r²SCAN predicts that BaBiBrSr (R-3m) has a unit cell volume (hexagonal axes, 24 atoms) of 1019 Å³.